{"formula": "TaNa2PN4", "sg": "I-4", "xc": "HSE06", "computed band gap [eV]": 4.10}
{"formula": "SrTeSe2", "sg": "Pm", "xc": "r²SCAN+rVV10 and r²SCAN", "elastic constant (C44) [GPa]": 32.6, "elastic constant (C55) [GPa]": 8.3, "elastic constant (C66) [GPa]": 20.5, "elastic constant (C15) [GPa]": 0.4, "elastic constant (C25) [GPa]": 0.6, "elastic constant (C35) [GPa]": 1.4}
{"formula": "ZnRh5Ca2As2", "sg": "P4/mbm", "xc": "r2SCAN", "electrons per atom (filled shells, Rh 4d)": 8.5, "band centre from the Fermi level (filled shells, Rh 4d) [eV]": -2.52, "electrons per atom (filled shells, Zn 3d)": 10, "band centre from the Fermi level (filled shells, Zn 3d) [eV]": -7.03, "electrons per atom (filled shells, As 4s)": 1.6, "band centre from the Fermi level (filled shells, As 4s) [eV]": -12.76}
{"formula": "SnPt5", "sg": "P-62m", "xc": "optB86b-vdW", "density of states within about 0.2 eV of the Fermi level [states/eV per atom]": 0.835}
{"formula": "CoErC2", "sg": "Amm2", "xc": "r2SCAN", "shear modulus [GPa]": 107, "Young's modulus [GPa]": 270}
{"formula": "UBeBa2S5", "sg": "Cmc2_1", "xc": "r²SCAN+rVV10", "sizes of spin moments (with spin-orbit coupling, U) [μB]": 1.73}
{"formula": "AlNiMnTi", "sg": "F-43m", "xc": "r2SCAN", "magnetic moment [μB/atom]": 0.00}
{"formula": "HfAgRbF6", "sg": "P312", "case": "in the unit cell of KAgHfF6", "xc": "LDA", "computed smallest direct gap [eV]": 3.032}